- MgBe$_4$TeSe$_4$ (No. 82), bands: hse06, direction: fastest, kelvin: 300, field: 100, length: 50: ensemble Monte Carlo (on r2SCAN's valleys corrected by HSE06) electron mobility parallel to the electric field (Monte Carlo) 360 cm²/Vs